Calculated properties

1. ScZrIrCu (space group F-43m): r²SCAN C_abs/V of a small sphere in water (400–700 nm) 19 μm²/μm³, C_abs/V of a small sphere in water (700–1350 nm) 7.0 μm²/μm³
2. PrBi (praseodymium bismuthide) (space group P4/mmm): r²SCAN+rVV10 C_abs/V of a small sphere in water (400–700 nm) 11 μm²/μm³, C_abs/V of a small sphere in water (700–1350 nm) 3.8 μm²/μm³
3. Sr2FeAlO6 (space group P4/mmm): r²SCAN+U C_abs/V of a small sphere in water (400–700 nm) 20 μm²/μm³, C_abs/V of a small sphere in water (700–1350 nm) 18 μm²/μm³
4. Al1 Sc6 Te2 (space group P-62m): r²SCAN C_abs/V of a small sphere in water (400–700 nm) 21 μm²/μm³, C_abs/V of a small sphere in water (700–1350 nm) 6.0 μm²/μm³
5. Sc11Ru4 (space group Fm-3m): r²SCAN C_abs/V of a small sphere in water (400–700 nm) 11 μm²/μm³, C_abs/V of a small sphere in water (700–1350 nm) 5.9 μm²/μm³
6. Sc2AuAl3 (space group R-3m): r²SCAN C_abs/V of a small sphere in water (400–700 nm) 20 μm²/μm³, C_abs/V of a small sphere in water (700–1350 nm) 6.3 μm²/μm³
7. Y6GeS5 (space group C2/m): r²SCAN C_abs/V of a small sphere in water (400–700 nm) 25 μm²/μm³, C_abs/V of a small sphere in water (700–1350 nm) 23 μm²/μm³
8. Ga2 Rh1 Sn1 (space group Cmcm): r²SCAN C_abs/V of a small sphere in water (400–700 nm) 12 μm²/μm³, C_abs/V of a small sphere in water (700–1350 nm) 3.7 μm²/μm³
9. Sr4AuGa3 (space group Pmm2): r²SCAN C_abs/V of a small sphere in water (400–700 nm) 28 μm²/μm³, C_abs/V of a small sphere in water (700–1350 nm) 8.9 μm²/μm³
10. As1 Au1 F1 La1 (space group P4/nmm): r²SCAN C_abs/V of a small sphere in water (400–700 nm) 8.1 μm²/μm³, C_abs/V of a small sphere in water (700–1350 nm) 0.95 μm²/μm³
11. G-phase Zr6Ni7Al16: r²SCAN C_abs/V of a small sphere in water (400–700 nm) 13 μm²/μm³, C_abs/V of a small sphere in water (700–1350 nm) 3.9 μm²/μm³
12. Ag3 Sc1 Y2 (space group P4/mmm): r²SCAN C_abs/V of a small sphere in water (400–700 nm) 32 μm²/μm³, C_abs/V of a small sphere in water (700–1350 nm) 8.1 μm²/μm³